At the r²SCAN shifted to the HSE06 gap + SOC level, Bi1 Li1 O7 P2 (P2_1, monoclinic) shows a refractive index at 589 nm (at 32° from c) of 1.78, a refractive index at 589 nm (at 11° from a) of 1.82 and a refractive index at 589 nm (along b) of 1.83. According to r²SCAN shifted to the HSE06 gap, Cu1 La4 Li1 O8 (Cmmm, orthorhombic) has a refractive index at 589 nm (along a) of 2.26, a refractive index at 589 nm (along b) of 2.13 and a refractive index at 589 nm (along c) of 2.27. According to r²SCAN shifted to the HSE06 gap, Cu2 S1 Te2 Zr1 (C2/m, monoclinic) has a refractive index at 589 nm (along b) of 3.59, a refractive index at 589 nm (at 32° from a) of 3.80 and a refractive index at 589 nm (at 23° from c) of 4.20. According to r²SCAN shifted to the HSE06 gap, Np2 O6 Pu1 (Immm, orthorhombic) has a refractive index at 589 nm (along a) of 2.52, a refractive index at 589 nm (along b) of 2.74 and a refractive index at 589 nm (along c) of 2.80.